First-principles data

Crystal, Symmetry, System, Theory, Result
Sc₃SiSe₂, "Immm, No. 71", -, r2SCAN meta-GGA, bulk resistivity times mean free path along the axis where the product is largest 23.8 ×10⁻¹⁶ Ω m²
LiTlSnBr₆, "P3̄1c, No. 163", -, r²SCAN+SOC, valence-band spin splitting Δv 0.00 meV; spin-splitting parameter α of the valence band 0.00 eV Å; energy separation of the spin-split conduction bands 0.00 meV; k-linear conduction-band spin-splitting coefficient 0.00 eV Å
Hf₄Ru₂In₅, "P2/m, No. 10", -, r2SCAN meta-GGA, 450 nm reflectance 52 %; 550 nm reflectance 52 %; 633 nm reflectance 56 %; 650 nm reflectance 57 %
AgNi₂IO₆, "R3, No. 146", -, r²SCAN+U, conduction-band effective mass 0.39 m_0
Rb₂LiCaCl₅, "Cmc2₁, No. 36", -, r²SCAN+rVV10 shifted to the HSE06 gap, refractive index na at 589 nm 1.63; refractive index along the b axis at 589 nm 1.63; index of refraction for c-polarized light (589 nm) 1.62
KNaGa₂I₄, "P2/m, No. 10", -, r²SCAN+rVV10, hull distance 117 meV/atom; cohesive energy 2.64 eV/atom; mass per unit volume 4.02 g cm⁻³; SOC-corrected formation energy -0.886 eV/atom
beta-zirconium monosilicide, -, "migration of the Si interstitial, path: the easiest that leads in all three directions", r²SCAN on a learned potential's paths, migration barrier Em for 3D percolation 2.92 eV
ScPdAl₂, "Cmcm, No. 63", -, r2SCAN meta-GGA, G 59.6 GPa; modulus of elasticity 152 GPa; Poisson ratio 0.28; mass per unit volume 4.94 g cm⁻³; bulk modulus −V(∂P/∂V) 113 GPa; universal elastic anisotropy index 0.54